With r²SCAN+rVV10, we obtain for Sc3BiSb2 (C2/c) a cell volume (Z = 4) of 616.6 Å³ and a volume per atom of 25.69 Å³.
Calculations on Ti3ZnAl (Cmcm) with DFT (r2SCAN) yield a cell volume (20 atoms) of 322.8 Å³ and a volume per atom of 16.14 Å³.
Calculations on MnGeSSe (Pmn21) with rev-vdW-DF2 yield a cell volume of 158.6 Å³ and a number of formula units Z of 2.
With r²SCAN+rVV10, we obtain for ζ-V2O5 (C2/m) a cell volume (42 atoms) of 512.0 Å³.
Calculations on Zn2Hg2CdTe5 (Imm2) with MACE-MPA-0 (machine-learned potential) yield a cell volume of 677.9 Å³ and a number of formula units Z of 2.
Calculations on CoNiSi4 (R-3m) with SevenNet-l3i5 (machine-learned potential) yield a cell volume (hexagonal axes) of 233.7 Å³ and a number of formula units Z of 3.
Calculations on MnKTe2 (I-4m2) with DFT (r2SCAN) yield a cell volume of 269.2 Å³ and a number of atoms in the cell of 8.
With DFT (r2SCAN), we obtain for alpha-tin (Fd-3m) a cell volume of 283.1 Å³, a number of atoms in the cell of 8 and a volume per atom of 35.39 Å³.